Formula & Symmetry & System & Functional & Remark & Result \\
\hline
Cu1 K1 Te1 & No. 194 & - & r2SCAN+rVV10 & - & energy above hull 2 meV/atom; cohesive energy 3.21 eV/atom; density 4.56 g/cm³; formation energy with spin-orbit coupling -0.680 eV/atom \\
Ca5 Ga6 Y1 & No. 71 & - & DFT (r2SCAN) & - & mean Bader charge (Ca) 1.30 e; mean Bader charge (Y) 1.49 e; mean Bader charge (Ga) -1.33 e \\
Bi1 Ga1 Mg2 O6 & No. 146 & (10-10) biaxial strain, ε = -3% & DFT (r2SCAN) & - & energy relative to the unstrained cell 19.13 meV/atom; mean in-plane stress, positive in tension -9.575 GPa \\
C$_{12}$H$_{12}$CuN$_{4}$O$_{4}$ & No. 15 & - & r2SCAN+rVV10 & - & elastic constant (C11) 37.4 GPa; elastic constant (C12) 16.2 GPa; elastic constant (C13) 13.5 GPa; elastic constant (C22) 25.5 GPa; elastic constant (C23) 11.8 GPa; elastic constant (C33) 19.2 GPa \\
B3 Nb4 Sn1 & No. 194 & - & DFT (r2SCAN) & - & formation energy -0.59 eV/atom \\
Fe6 Ga1 V5 & No. 71 & - & DFT (r2SCAN) & - & density 7.22 g/cm³ \\
Sc1 Zr1 & No. 63 & - & DFT (r2SCAN) & - & resistivity times mean free path along worst axis 18.3 ×10⁻¹⁶ Ω m² \\
amorphous ZrO$_{2}$ covered by crystalline Ta$_{3}$NbN$_{4}$ & - & - & DFT (r2SCAN) & a learned potential made the glass; this method failed its lab check & effective work function 4.559 eV \\
Ca1 Ni2 O14 P4 & No. 1 & - & r2SCAN+U & - & formation energy -2.21 eV/atom \\
ZrSnSe3S & Pmn21 & - & r2SCAN+rVV10 & - & electrons per atom (filled shells, S 3p) 4.6; band centre from the valence band top (filled shells, S 3p) -2.36 eV \\
SrMoO$_{4}$ (112) (I4$_{1}$/a)/K$_{2}$S$_{3}$ (010) (Cmc2$_{1}$) heterostructure & - & - & r2SCAN+rVV10 with HSE06 band edges & - & valence offset (film less substrate) -2.72 eV; conduction offset (film less substrate) 0.09 eV \\
Au1 Ga4 Pd3 Sr2 & No. 115 & neutral interstitial Au, supercell size: 30 atoms & MVS & - & density of states within about 0.4 eV of the Fermi level 0.450 states/eV per atom \\
BaMnO2Se & Cmcm & - & r2SCAN and HSE06 & - & highest polar longitudinal frequency 669 cm-1 \\
Bi_Si at the MoSi$_{2}$(001)/Si(110) interface & - & 1.59×10¹⁴ cm⁻² & hybrid DFT (HSE06) & an idealized interface; the same calculation in r2SCAN failed its lab check & shift of the electron barrier (doped less clean) -0.26 eV \\
beta-HgCrO$_{4}$ & - & - & DFT (r2SCAN) & - & electron density of states mass 2.7 m_e; effective density of conduction states at 300 K 1.1e+20 per cm³; distance to the next conduction band 0.22 eV; hole mass 1.8 m_e; hole density of states mass 1.7 m_e; effective density of valence states at 300 K 5.4e+19 per cm³ \\
As2 Ba1 P1 & No. 12 & - & r2SCAN+rVV10 & - & mean electron effective mass 0.45 m_e \\
diamond-cubic Si & No. 227 & interstitial He diffusion, charge state 0 & hybrid DFT (HSE06) & - & migration barrier (in all three dimensions) 0.73 eV \\
Ga1 La1 Pt2 Zn1 & No. 119 & - & DFT (r2SCAN) & - & nearest neighbours (Pt–Ga) 2.56 Å; nearest neighbours (Pt–Zn) 2.56 Å; nearest neighbours (La–Pt) 3.23 Å \\
Ni1 Si3 & No. 63 & - & DFT (r2SCAN) & - & density 3.55 g/cm³; energy above competing phases 214 meV/atom; cohesive energy 4.71 eV/atom; states at Fermi level 0.31 per eV per atom \\
B1 Mg3 N3 & No. 194 & - & DFT (r2SCAN) & without LO-TO splitting & highest zone-center phonon frequency 1849 cm-1 \\
Y3ScPd4 & Pmmm & - & DFT (r2SCAN) & - & states at the Fermi level 0.59 per eV per atom \\
As2 Cu1 Ta1 & No. 62 & spin-paired calculation & DFT (r2SCAN) & - & density 9.71 g/cm³; cohesive energy 4.52 eV/atom; states at Fermi level 0.371 per eV per atom \\
Al3 Mg3 Ni1 Si2 & No. 189 & - & DFT (r2SCAN) & - & interband ε2 (3 eV) 29; interband ε2 (5 eV) 6.8 \\
Ge1 Li2 O5 V1 & No. 129 & - & r2SCAN+U & - & energy above hull 3 meV/atom; density 3.78 g/cm³ \\